compound & symmetry & system & theory & remark & result \\
\hline
Na2CuAs & Cmcm & - & DD-r2SCANH with spin-orbit coupling & - & energy by which the lowest direct gap exceeds the band gap with the DD-r2SCANH functional 0.12 eV \\
ordered Mg0.75Cd0.25S & P-43m & - & HSE06 & - & computed energy gap 3.81 eV \\
CsLiCN2 & P2/c & self-trapped electron polaron & r²SCAN & no self-trapped carrier was found & self-trapping energy 0.00 eV \\
CaYCuTe3 & P21/m & holes & HSE06 with spin–orbit coupling & - & Seebeck coefficient (1e+18 cm⁻³ doping, 900 K) 494 uV/K; Seebeck coefficient (1e+19 cm⁻³ doping, 900 K) 428 uV/K; Seebeck coefficient (1e+20 cm⁻³ doping, 900 K) 240 uV/K; Seebeck coefficient (1e+21 cm⁻³ doping, 900 K) 74 uV/K \\
Sc2GeTe4 & C2/m & point defect Zr_Sc & r2SCAN+rVV10 with HSE06 band edges & - & E(+1/0) - E_VBM 0.76 eV; E_CBM - E(+1/0) 0.04 eV \\
La2AgAu6 & P-3m1 & - & r²SCAN & - & volume 22.3 Å3/atom \\
AsSe & P-3m1 & - & r2SCAN+rVV10 & - & 450 nm reflectance 68 %; 550 nm reflectance 62 %; 633 nm reflectance 59 %; 650 nm reflectance 59 % \\
Ca2Pt2In & Immm & - & HISS+SOC & - & density of states N(E) averaged over approximately EF ± 0.2 eV 0.344 states/eV per atom \\
Si(CN2)2 & Pn-3m & holes & r2SCAN with spin–orbit coupling & - & Seebeck coefficient (1e+18 cm⁻³ doping, 600 K) 775 uV/K; Seebeck coefficient (1e+19 cm⁻³ doping, 600 K) 577 uV/K; Seebeck coefficient (1e+20 cm⁻³ doping, 600 K) 378 uV/K; Seebeck coefficient (1e+21 cm⁻³ doping, 600 K) 179 uV/K \\
Li4Pr3Ge4 & Immm & - & r²SCAN & - & phonon energy at 50% accumulation of the 77 K electrical resistivity 14 meV \\
Ir2NiCuAl2 & P4mm & -1.2% [110] uniaxial strain & PBEsol & - & volume 12.5 Å3/atom \\
ordered LiMg0.5Hg0.375Zn0.125P & P-4 & - & r²SCAN & - & total magnetic moment per atom 0.00 μ_B/atom \\